First-principles data

## CsKGe$_2$I$_6$ (R3m, #160)
PBEsol results
cell volume (hexagonal axes): 1213 Å³
number of formula units Z: 3
volume per atom: 40.42 Å³

## SrCa$_5$SSe$_3$Te$_2$ (Cm, #8)
PBEsol results
cell volume: 661.6 Å³
number of formula units Z: 2

## alpha-quartz GeO$_2$
optB88-vdW results
cell volume: 122.2 Å³
number of atoms in the cell: 9

## Bi$_2$Te$_3$ (R$\bar{3}$m, #166)
r²SCAN+D4 results
cell volume (hexagonal axes, 15 atoms): 529.2 Å³

## W$_7$Ag (Cmmm, #65)
PBEsol results
cell volume (Z = 2): 252.8 Å³

## SnSi$_2$Ge (Cm, #8)
vdW-DF3-opt2 results
cell volume: 387.3 Å³
number of formula units Z: 4

## Pb$_2$B$_2$O$_5$ (P1, #1)
r²SCAN+rVV10 results
cell volume: 356.4 Å³
number of atoms in the cell: 27

## La$_4$In$_3$Ga (R$\bar{3}$m, #166)
r²SCAN+SOC results
cell volume (hexagonal axes): 717.8 Å³
number of formula units Z: 3

## Zr$_2$TiNi$_3$PdAs$_4$ (Pm, #6)
r²SCAN results
cell volume (11 atoms): 176.1 Å³

## Fe$_4$Co$_5$ (I4/mmm, #139)
PET-OMat-S (machine-learned potential) results
cell volume (18 atoms): 205.0 Å³

## InSb$_2$S$_4$Cl (C2/m, #12)
vdW-DF3-opt2 results
cell volume (32 atoms): 772.5 Å³

## MnPt (P4/mmm, #123)
HSE06 results
cell volume (2 atoms): 30.50 Å³

## Li$_3$LuCl$_6$ (C2, #5)
r²SCAN results
cell volume: 433.6 Å³
number of formula units Z: 2

## BaSr3Ir4 (Pm)
PET-OMat-S (machine-learned potential) results
cell volume (8 atoms): 234.1 Å³

## Ru$_7$RhGe$_{12}$ (P2$_1$2$_1$2, #18)
r²SCAN results
cell volume: 609.2 Å³
number of atoms in the cell: 40

## pyrite-type PdAs$_2$
PET-MAD-S 1.6 (machine-learned potential) results
cell volume: 221.8 Å³
number of atoms in the cell: 12